Computed values

crystal & space group & functional & result \\
\hline
BeZnSi$_{2}$Bi$_{4}$ & I$\bar{4}$, tetragonal & optB88-vdW & volume of the conventional unit cell 473.7 Å³; number of formula units Z 2 \\
Lu$_{4}$PdPtN$_{4}$ & Cmmm, orthorhombic & PBEsol & volume of the conventional unit cell 274.7 Å³; number of formula units Z 2 \\
Sc$_{2}$SbS$_{7}$ & C2, monoclinic & r2SCAN+rVV10 & volume of the conventional unit cell 932.8 Å³; number of formula units Z 4 \\
PtCoO$_{2}$ delafossite & - & SevenNet-0 (machine-learned potential) & volume of the conventional unit cell (hexagonal axes, 12 atoms) 126.8 Å³ \\
SrAuCuGe2 & I-4m2 & r2SCAN+SOC & volume of the conventional unit cell 199.0 Å³; number of atoms in the cell 10 \\
ferroelectric orthorhombic HfO$_{2}$ & - & r²SCAN & volume of the conventional unit cell (Z = 4) 131.7 Å³ \\
Ba$_{2}$FeAs$_{2}$O$_{8}$ & C2/m, monoclinic & PBE+U & volume of the conventional unit cell (26 atoms) 472.9 Å³ \\
Sr$_{3}$CoTa$_{2}$O$_{9}$ & P$\bar{3}$m1, trigonal & r2SCAN+U & volume of the conventional unit cell (Z = 1) 193.9 Å³ \\
Mg$_{2}$CuAg & P4/mmm, tetragonal & r²SCAN & volume of the conventional unit cell (4 atoms) 66.44 Å³ \\
CrIr5P & P4/mmm & r²SCAN & volume of the conventional unit cell 98.28 Å³; number of formula units Z 1 \\
CsNaZnTe$_{2}$ & C2/c, monoclinic & r2SCAN+rVV10 & volume of the conventional unit cell 717.6 Å³; number of atoms in the cell 20 \\
Eu2O2(SO4) & C2/c & B3LYP & volume of the conventional unit cell 460.4 Å³; number of formula units Z 4 \\